Q: What does r2SCAN give for orthorhombic WBeB2 in Pnma?
A: The net magnetization is 0.00 Bohr magnetons per atom.